When ZnZrF₆ (R3̄) is calculated with DFT (r2SCAN), the unit cell volume (hexagonal axes, Z = 3) is 352.6 Å³. When La₆Sb₂AsTe₃ (C2/m) is calculated with PET-MAD-S 1.6 (machine-learned potential), the conventional cell volume is 807.4 Å³ and the number of formula units Z is 2. When BaPdO3 (Pm-3m) is calculated with OFR2, the conventional cell volume (5 atoms) is 65.83 Å³ and the volume per atom is 13.17 Å³. We ran SevenNet-0 (machine-learned potential) on epsilon-Ti₂N (P4₂/mnm) and found that its unit cell volume (6 atoms) is 74.27 Å³ and its volume per atom is 12.38 Å³. We ran LDA+U on tetragonal scheelite BiVO₄ (I4₁/a) and found that its cell volume (Z = 4) is 300.7 Å³. When ScIrRhGa (F-43m) is calculated with MACE-MPA-0 (machine-learned potential), the unit cell volume (Z = 4) is 243.9 Å³. We ran DFT (PBEsol) on Ru₄CoAl₅ (P4/mmm) and found that its volume of the unit cell (Z = 1) is 128.4 Å³. We ran SevenNet-0 (machine-learned potential) on KCaLuH₆ (P6̄m2) and found that its unit cell volume is 108.1 Å³, its number of atoms in the cell is 9 and its volume per atom is 12.01 Å³. When Sc₃Au₂Zn₄ (C2/m) is calculated with DFT (r2SCAN), the cell volume V (Z = 2) is 316.0 Å³. We ran EAM (force field) on TiW (I4₁/amd) and found that its unit cell volume is 135.6 Å³ and its number of formula units Z is 4. When LiCuO (P4₂/ncm) is calculated with r2SCAN+rVV10, the conventional cell volume (Z = 4) is 118.3 Å³ and the volume per atom is 9.860 Å³. When ZrCu₂Si₂ (I4/mmm) is calculated with PET-OMat-S (machine-learned potential), the volume of the conventional unit cell (10 atoms) is 144.7 Å³.